Calculated properties

With DFT-PBEsol, we obtain for magnesium hafnium titanium nitride (Mg2HfTiN4) (P2/m) a softest optical mode frequency at q = 0 (negative if unstable) of -171.7 cm⁻¹.
Calculations on Ca2MgSb2 (P21/c) with DFT-HSE06 yield a computed energy band gap of 1.34 eV.
Calculations on the Ni5Ga3–InAlP2(001) interface with DFT-r2SCAN yield an interface energy per unit area of 0.78 J/m2.
With r2SCAN shifted to the HSE06 gap, we obtain for strontium magnesium uranium sulfide (Sr2MgUS5) (Cmc21) a computed absorption onset energy minus bandgap of 0.12 eV, a photon energy at which the direct absorption coefficient reaches 10 μm⁻¹ of 2.96 eV, a direct contribution to the absorption coefficient at 589 nm of 0.00 per μm and an ideal PCE at 0.5 μm absorber thickness (direct transitions only) of 12.8 %.
Calculations on the O self-interstitial in non-crystalline Nb28.57O71.43 (site average) with DFT-HSE06 (remark: this method failed its lab check; a learned potential made the glass) yield a U_eff (q = 0) of 0.94 eV and a U_eff (q = -1) of -1.26 eV.
Calculations on Hf2VPd intermetallic (P4/mmm) with DFT-r2SCAN yield a Hf 5d partial density of states at the Fermi level per eV per Hf atom of 0.84, a V 3d partial density of states at the Fermi level per eV per V atom of 0.86 and a Pd 4d partial density of states at the Fermi level per eV per Pd atom of 0.25.
Calculations on MgEr on Cd2SeTe(001) with r2SCAN with HSE06 band edges (remark: this method failed its lab check; 4f levels left out) yield a barrier height Φ_Bn of -0.25 eV and a barrier height Φ_Bp of 1.35 eV.
Calculations on strontium magnesium tin nitride (SrMg3SnN4) (Cm) (under biaxial strain of +2.25% in the (001) plane, other dimensions fixed) with DFT-r2SCAN yield a softest optical mode frequency at q = 0 (negative if unstable) of 51.88 cm⁻¹.
With r2SCAN+rVV10, we obtain for NpSe2Br2 (C2/m) a modulus of elasticity in shear of 9.5 GPa, a Young's modulus of 24.1 GPa, a Poisson ratio of 0.27, a mass per unit volume of 6.00 g/cm3, a bulk modulus of 16.1 GPa and an elastic anisotropy (universal index) of 1.2.
With r2SCAN+rVV10, we obtain for copper scandium telluride (CuScTe2) (C2/m) a shortest Cu–Te distance of 2.57 Å and a shortest Sc–Te distance of 2.88 Å.
With DFT-r2SCAN, we obtain for HfMn2SiC (Cmcm) a shortest Mn–C distance of 1.82 Å, a shortest Mn–Si distance of 2.31 Å and a shortest Hf–C distance of 2.45 Å.
Calculations on CaZrZn2 intermetallic (P4/mmm) with DFT-r2SCAN yield a C11 of 96.2 GPa, a C12 of 58.0 GPa, a C13 of 43.8 GPa, a C33 of 112 GPa, a C44 of 42.2 GPa and a C66 of 67.8 GPa.
With DFT-r2SCAN, we obtain for calcium lanthanum copper silicide (Ca2LaCu4Si4) (Immm) a modulus of elasticity in shear of 46.5 GPa, a Young's modulus of 119 GPa, a Poisson ratio of 0.28, a mass per unit volume of 4.76 g/cm3, a bulk modulus of 87.4 GPa and an elastic anisotropy (universal index) of 0.13.
Calculations on manganese cobalt carbide (MnCo3C) (Pm-3m) with DFT-r2SCAN (remark: metallic, and in good metals electrons carry most of the heat) yield a B/G ratio of 2.33, a longitudinal wave velocity of 6.59 km s⁻¹, a speed of sound (transverse waves) of 3.45 km s⁻¹, a mean acoustic wave velocity of 3.85 km s⁻¹, a θ_Debye of 523 K and a κ_min of 1.6 W/(m K).
With PBEsol+DMFT, we obtain for TiBr2Cl (Ama2) a largest long-lived d-shell local moment in the paramagnetic state of 0.504 μ_B, a maximum short-time (τ = 0) d-shell moment of 1.426 μ_B and a quasiparticle mass enhancement of 1.524.
With DFT-r2SCAN, we obtain for Sc3AlN4 (Pm-3m) (at 10 GPa) a cell volume per atom of 10.4 Å^3/atom.
With r2SCAN+rVV10, we obtain for BaCaI4 (P2/m) an effective mass of holes at 3° to the bc-plane normal of 0.50 m₀, a hole effective mass at 3 degrees from the crystallographic c direction of 1.9 m₀ and a hole effective mass along the b axis of 1.9 m₀.
Calculations on barium cadmium sulfide (BaCdS2) (Pnma) with DFT-HSE06 yield a HSE06 hole complexity factor of 2.9, a m_h* in the lightest direction (HSE06) of 0.36 m₀, a HSE06 hole effective mass along the heaviest direction of 6.24 m₀, a minimum vertical separation between the two highest valence bands near the VBM (HSE06) of 0.00 eV, an assured valence-band Fermi surface complexity factor N_v*K* from HSE06 of 2.9 and an assured valence-band density of states effective mass at the HSE06 level of 1.87 m₀.
With DFT-r2SCAN, we obtain for cobalt tin sulfide (Co2Sn3S3) (R-3) a C15 of 1.2 GPa.
With r2SCAN + SOC, we obtain for holes in MgSnO3 (I4/mcm) a Seebeck coefficient α for a doping density of 1e+18/cm³ at 300 K of 816 μV K⁻¹, a Seebeck coefficient α for a doping density of 1e+19/cm³ at 300 K of 618 μV K⁻¹, a Seebeck coefficient α for a doping density of 1e+20/cm³ at 300 K of 419 μV K⁻¹ and a Seebeck coefficient α for a doping density of 1e+21/cm³ at 300 K of 221 μV K⁻¹.
Calculations on Cu3ZnSi (R-3m) with DFT-r2SCAN yield a bulk modulus B of 117 GPa.
With HSE06+BSE, we obtain for M'-LuTaO4 (P2/c) (remark: doubtful) an E_b (lowest direct exciton) of 1.271 eV, an optical gap (lowest bright exciton) of 5.253 eV and a n at 589 nm including e–h interaction of 2.136.
With DFT-r2SCAN, we obtain for VRh3 intermetallic (P63/mmc) a ρλ along the worst axis of 10.1 ×10⁻¹⁶ Ω m².
Calculations on indium tin antimonide (In14SnSb) (Amm2) with DFT-r2SCAN yield an In 5s partial density of states at the Fermi level per eV per In atom of 0.11, an In 5p partial density of states at the Fermi level per eV per In atom of 0.31, a Sn 5s partial density of states at the Fermi level per eV per Sn atom of 0.055, a Sn 5p partial density of states at the Fermi level per eV per Sn atom of 0.45, a Sb 5s partial density of states at the Fermi level per eV per Sb atom of 0.040 and a Sb 5p partial density of states at the Fermi level per eV per Sb atom of 0.42.